According to r2SCAN+rVV10, monoclinic cobalt tantalum selenide (Co2TaSe3) in P2_1/m has a cobalt 3d density of states at the Fermi energy per eV per cobalt atom of 0.058, a tantalum 5d density of states at the Fermi energy per eV per tantalum atom of 0.061 and a selenium 4p density of states at the Fermi energy per eV per selenium atom of 0.025.
At the r²SCAN level, tetragonal intermetallic Sc5CoRu4 in P4/mmm shows a scandium 3d density of states at the Fermi energy per eV per scandium atom of 0.38, a cobalt 3d density of states at the Fermi energy per eV per cobalt atom of 0.37 and a ruthenium 4d density of states at the Fermi energy per eV per ruthenium atom of 0.64.
At the r²SCAN level, orthorhombic hafnium zirconium nickel germanide (Hf2ZrNi4Ge4) in Immm shows a hafnium 5d density of states at the Fermi energy per eV per hafnium atom of 0.27, a zirconium 4d density of states at the Fermi energy per eV per zirconium atom of 0.24, a nickel 3d density of states at the Fermi energy per eV per nickel atom of 0.36, a germanium 4s density of states at the Fermi energy per eV per germanium atom of 0.013 and a germanium 4p density of states at the Fermi energy per eV per germanium atom of 0.14.
At the r²SCAN level, tetragonal intermetallic Ti2CrAu in P4/mmm shows a titanium 3d density of states at the Fermi energy per eV per titanium atom of 0.87, a chromium 3d density of states at the Fermi energy per eV per chromium atom of 0.74 and a gold 5d density of states at the Fermi energy per eV per gold atom of 0.17.